First-principles data

crystal & symmetry & case & theory & V/N [Å³ per atom] \\
\hline
Ga$_{3}$Al$_{2}$N$_{4}$P & Cm & biaxially strained by -1% in the (010) plane & HSE06 & 12.2 \\